First-principles data

- PTa (#109), -0.8% biaxial strain in the (001) plane: DFT-r2SCAN mean atomic volume 15.6 Å3/atom
- Rh₂Si (#62): DFT-r2SCAN mean atomic volume 13.1 Å3/atom
- O₁₆Si₃V₄ (#220): r2SCAN+U mean atomic volume 18.9 Å3/atom
- Br₇In₂KSn₂ (#44): r2SCAN+rVV10 mean atomic volume 36.6 Å3/atom
- BiSc₂Te (#166): PET-MAD-S 1.6 (machine-learned potential) mean atomic volume 26.3 Å3/atom
- Bi₂Ca₂Sn (#194): r2SCAN+rVV10 mean atomic volume 32.0 Å3/atom
- Rh₉Si₂Y₃Zn₃ (#189): DFT-r2SCAN mean atomic volume 15.6 Å3/atom
- Ti2SeS (P-6m2), 3 + 3 superlattice: DFT-r2SCAN mean atomic volume 16.0 Å3/atom